DFT results

CuAu-ordered Ga2AsP
functional: DFT (r2SCAN)
fixed-lattice dE_VBM/dT at 300 K: 0.13 meV/K
zero-point renormalization of the valence band maximum at fixed lattice parameters: 24 meV
fixed-lattice ΔE_VBM(300 K): 50 meV

Mg3CdSe4 (space group P-43m)
functional: DFT (r2SCAN)
CBM shift per unit temperature at 300 K excluding lattice expansion: -0.28 meV/K
zero-point renormalization of the conduction band minimum at fixed lattice parameters: -42 meV
conduction band edge shift at 300 K (fixed lattice): -106 meV

antifluorite Na2Se (space group Fm-3m)
functional: DFT (r2SCAN)
fixed-lattice dE_VBM/dT at 300 K: 0.50 meV/K
zero-point renormalization of the valence band maximum at fixed lattice parameters: 129 meV
fixed-lattice ΔE_VBM(300 K): 229 meV

Hf3ZrO8 (space group P1)
functional: DFT (r2SCAN)
CBM shift per unit temperature at 300 K excluding lattice expansion: -0.28 meV/K
zero-point renormalization of the conduction band minimum at fixed lattice parameters: -253 meV
conduction band edge shift at 300 K (fixed lattice): -293 meV

LiNbO3-type ZnSnO3 (space group R3c)
functional: DFT (r2SCAN)
fixed-lattice dE_VBM/dT at 300 K: 0.43 meV/K
zero-point renormalization of the valence band maximum at fixed lattice parameters: 266 meV
fixed-lattice ΔE_VBM(300 K): 338 meV

Ho(OH)2Cl (space group P21/m)
functional: DFT (r2SCAN)
fixed-lattice dE_VBM/dT at 300 K: 0.48 meV/K
zero-point renormalization of the valence band maximum at fixed lattice parameters: 233 meV
fixed-lattice ΔE_VBM(300 K): 318 meV

Rb6Au2I3Br (space group C2/m)
functional: DFT (r2SCAN)
fixed-lattice dE_VBM/dT at 300 K: 1.05 meV/K
zero-point renormalization of the valence band maximum at fixed lattice parameters: 133 meV
fixed-lattice ΔE_VBM(300 K): 396 meV

CeHf3O8 (space group P-1)
functional: DFT (r2SCAN)
fixed-lattice dE_VBM/dT at 300 K: 0.40 meV/K
zero-point renormalization of the valence band maximum at fixed lattice parameters: 252 meV
fixed-lattice ΔE_VBM(300 K): 321 meV